Computed values

According to r2SCAN+rVV10, AsH₃₆Li₃N₁₂Se₄ (I-43m) has a cell volume (Z = 2) of 1074 Å³ and a volume per atom of 9.590 Å³.
At the DFT-PBEsol level, Mg₃NSi (Pm-3m) shows a unit-cell volume (Z = 1) of 75.10 Å³.
According to DFT-PBEsol, NiAs-type NiBi (P63/mmc) has a cell volume V (4 atoms) of 75.48 Å³ and a volume per atom of 18.87 Å³.
According to HSE06+D3, As₂Ge₃Sb (C2/m) has a unit cell volume (Z = 4) of 608.9 Å³.
According to r2SCAN+rVV10, Al₅Cu₃IrNi (P4mm) has a unit cell volume (10 atoms) of 126.9 Å³.
At the DFT-r2SCAN level, Cu₂HgS₄Si (Pmn2₁) shows a volume of the conventional unit cell of 307.5 Å³, a number of formula units Z of 2 and a volume per atom of 19.22 Å³.
According to PET-MAD-S 1.6+D3(BJ) (machine-learned potential), AgKTe (P4/nmm) has a volume of the unit cell of 175.9 Å³ and a number of formula units Z of 2.
At the r2SCAN+rVV10 level, As₃Nd₂Se (P2₁/m) shows a cell volume of 282.5 Å³ and a number of formula units Z of 2.